First-principles data

Task: estimate the DFT-r2SCAN result for rock-salt ZrC (Fm-3m).
Answer: volume of the unit cell (Z = 4) 104.6 Å³ and volume per atom 13.07 Å³

Task: estimate the r²SCAN+rVV10 result for Cs4RbBiNbO3 (Cmc21, No. 36).
Answer: unit cell volume 1560 Å³ and number of atoms in the cell 40

Q: What does DFT-r2SCAN give for La3O4 (P-3m1)?
A: The conventional cell volume (14 atoms) is 258.0 Å³.

Task: estimate the SevenNet-l3i5+D3(BJ) (machine-learned potential) result for C6H14N4O4Se2 (P-1, No. 2) (remark: doubtful: it relaxed to a cell whose proportions differ from the given one's by over 8%).
Answer: volume of the conventional unit cell (Z = 1) 317.7 Å³